Cs2Mg(SeO4)2·6H2O [P21/c] / r²SCAN / cell volume V 766.9 Å³ / number of formula units Z 2
triclinic FeTiO₃ [No. 1] / r2SCAN+U / unit cell volume (20 atoms) 211.6 Å³
NiSn4 [Ccce] / PET-OMat-S (machine-learned potential) / volume of the unit cell 467.1 Å³ / number of atoms in the cell 20
tetragonal Ba₂ScPd₇P₃ [No. 119] / r²SCAN / unit cell volume (26 atoms) 492.4 Å³
tetragonal CaBeGe [No. 109] / r²SCAN / unit cell volume (12 atoms) 230.0 Å³ / volume per atom 19.17 Å³
tetragonal BiF₄ [No. 141] / r²SCAN / unit-cell volume (Z = 4) 285.0 Å³
A15 V₃Ir / r2SCAN+D3 / cell volume V 105.9 Å³ / number of atoms in the cell 8 / volume per atom 13.24 Å³
monoclinic ZrVS₄ [No. 8] / LDA / volume of the conventional unit cell (Z = 2) 215.9 Å³
orthorhombic TiV₂Mn [No. 71] / mBEEF / conventional cell volume (Z = 2) 105.5 Å³
monoclinic Y₃C₃SBr [No. 12] / r2SCAN+rVV10 / unit cell volume 591.4 Å³ / number of formula units Z 4
SbSeBr [Pnma] / HSE06 / volume of the unit cell 384.5 Å³ / number of formula units Z 4 / volume per atom 32.04 Å³
tetragonal MgRu₂Ge₂ [No. 139] / HSE06 / unit cell volume 168.0 Å³ / number of atoms in the cell 10 / volume per atom 16.80 Å³
monoclinic FePd₃Au [No. 15] / MACE-MPA-0 (machine-learned potential) / conventional cell volume (20 atoms) 308.1 Å³ / volume per atom 15.41 Å³
LiCa2Mn2P3 [Cmcm] / r²SCAN / cell volume 619.8 Å³ / number of formula units Z 4 / volume per atom 19.37 Å³
monoclinic SrGeNb₂O₈ [No. 12] / HSE06 / volume of the conventional unit cell (Z = 2) 366.6 Å³
Ag3PO4 [P-3m1] / r2SCAN+D4 / cell volume (16 atoms) 217.4 Å³ / volume per atom 13.59 Å³